Calculated properties

Compound	Space group	Method	Result
cubic BiRuNb	F-43m	PBEsol	cell volume V 243.0 Å³; number of atoms in the cell 12
triclinic Mn₆Li₅O₁₂	P1	r2SCAN+U	unit cell volume 219.9 Å³; number of formula units Z 1; volume per atom 9.560 Å³
trigonal TlLiAs₂O₆	P-3	r2SCAN+rVV10	unit-cell volume (20 atoms) 250.0 Å³; volume per atom 12.50 Å³
cubic Cr₄Sr₃O₁₂	Im-3m	PBEsol	unit cell volume (38 atoms) 413.1 Å³
monoclinic Ir₄La₈Ca	C2/m	r2SCAN	unit-cell volume (Z = 2) 915.2 Å³; volume per atom 35.20 Å³
orthorhombic HfSr₇N₆	Pbcn	r2SCAN	unit cell volume 1126 Å³; number of formula units Z 4
orthorhombic Sn₄Pt	Ccce	PET-OMat-S (machine-learned potential)	unit-cell volume 496.9 Å³; number of formula units Z 4
tetragonal AlAuS₂	I-42d	PET-OMAD-S (machine-learned potential)	unit cell volume (16 atoms) 327.9 Å³; volume per atom 20.50 Å³